Simulation summary

Compound & Symmetry & Functional & Remark & Net moment [μB per formula unit] \\
\hline
Cr$_{2}$MnAg$_{2}$S$_{6}$ & C2/m & LDA+U & other calculations of this phase find no net moment & 9.00 \\
Zr$_{2}$MnS$_{4}$ & Cm & r²SCAN & - & 3.06 \\
YLu$_{5}$N$_{4}$ & P$\bar{3}$m1 & r²SCAN & the magnetic order is undecided & 1.07 \\
double perovskite YSr$_{2}$SbO$_{6}$ & - & r²SCAN & - & 0.00 \\
Ga$_{4}$NdNaSe$_{8}$ & Fddd & r²SCAN+rVV10 & 4f moments left out & 0.00 \\
AlZn$_{4}$Cu$_{5}$ & P4/m & r²SCAN & - & 0.00 \\
KClO$_{3}$ (potassium chlorate(V)) & P2$_{1}$3 & GGA-PBE & - & 0.00 \\
CsCl-type IrSc & - & optB86b-vdW & - & 0.00 \\